First-principles data

crystal & space group & system & theory & remark & result \\
\hline
hexagonal CoPd$_{5}$ & P-62m & - & PET-OMat-S (machine-learned potential) & without LO-TO splitting & highest Γ-point phonon frequency 215 cm^-1 \\
monoclinic CaBi$_{2}$Ta$_{2}$O$_{9}$ & C2/m & - & r²SCAN & - & single-crystal elastic constant C46 -20.3 GPa \\
tetragonal Cu$_{2}$MgO$_{4}$ & I4$_{1}$/a & positive charge carriers (holes) & r2SCAN + spin-orbit coupling & The undoped crystal's own electrons and holes change the coefficient by 10 μV/K or more up to 10¹⁸ per cm³ at 600 K and up to 10¹⁹ at 900 K, and the second set's often at heavier doping and lower temperature too. Those values, of which some even have their sign reversed, hang on the gap, and on giving electrons and holes the same relaxation time. r2SCAN usually makes a gap too narrow; The holes are so heavy that they may hop rather than move in bands, which the calculation assumes & thermoelectric power at 900 K and a carrier density of 1e+18 cm⁻³ -331 uV/K; thermoelectric power at 900 K and a carrier density of 1e+19 cm⁻³ 183 uV/K; thermoelectric power at 900 K and a carrier density of 1e+20 cm⁻³ 458 uV/K; thermoelectric power at 900 K and a carrier density of 1e+21 cm⁻³ 269 uV/K \\
GdBiI6 & C2 & - & r2SCAN+rVV10 & - & E_above_hull 4 meV atom⁻¹; atomisation energy per atom 2.99 eV atom⁻¹; crystallographic density D$_{x}$ 5.40 g cm⁻³; ΔE$_{f}$ with SOC -1.000 eV atom⁻¹ \\